Computed values

## gadolinium bismuth chromium oxide GdBiCr₂O₈ (Imm2)
r2SCAN+U shifted to the HSE06 gap results
calculated excess of the optical onset over the energy gap: 0.05 eV
direct absorption onset at α = 10 μm⁻¹: 2.01 eV
optical absorption coefficient for vertical transitions at a wavelength of 589 nm: 16 per μm
photovoltaic efficiency limit of a 0.5 μm film from direct optical transitions: 22.5 %